Within r2SCAN with HSE06 band edges, antisite Zn on the Pt sublattice in ZnPtF₆ (space group R3̄) (remark: further charges may be stable) is found to have a number of unpaired electrons in the -1 charge state of 1 and a number of unpaired electrons in the -2 charge state of 0.00.

Within r2SCAN with HSE06 band edges, N on Se's site in AgZn2GaSe4 (space group I-42m) (remark: further charges may be stable) is found to have a number of unpaired electrons in the 0 charge state of 1 and a number of unpaired electrons in the -1 charge state of 0.00.

Within r2SCAN with HSE06 band edges, a missing Ca atom in Ca₂Ti₃O₈ (space group C2/m) (remark: further charges may be stable) is found to have a number of unpaired electrons in the +4 charge state of 0.00, a number of unpaired electrons in the +3 charge state of 1 and a number of unpaired electrons in the -2 charge state of 0.00.

Within r2SCAN with HSE06 band edges, antisite Mg on the Al sublattice in cordierite (Mg₂Al₄Si₅O₁₈) (8k position, fractional coordinates 0.25, 0.25, 0.25) (remark: further charges may be stable) is found to have a number of unpaired electrons in the 0 charge state of 1 and a number of unpaired electrons in the -1 charge state of 0.00.